Crystal  Symmetry  Theory  Remark  Magnetic moment [μB/formula unit]
monoclinic CoMn2F6  C2/m  PBE+U  the magnetic order is undecided  7.00
cubic Fe2CoSn  F-43m  WC  -  5.24
trigonal NiMnSe2  P-3m1  r²SCAN  -  3.0
orthorhombic CsNaP3  Fmmm  HSEsol  -  0.00